We ran r²SCAN on tetragonal PdZn$_{8}$ [I4/mmm] and found that its ε$_{2}$^inter(3 eV) is 9.4 and its ε$_{2}$^inter(5 eV) is 4.8.
When conduction-band electrons in monoclinic LaNb$_{3}$O$_{9}$ [P2$_{1}$/m] is calculated with r²SCAN with spin–orbit coupling, the S at carrier concentration 1e+18 cm⁻³ and T = 600 K is -705 uV/K, the S at carrier concentration 1e+19 cm⁻³ and T = 600 K is -507 uV/K, the S at carrier concentration 1e+20 cm⁻³ and T = 600 K is -312 uV/K and the S at carrier concentration 1e+21 cm⁻³ and T = 600 K is -137 uV/K.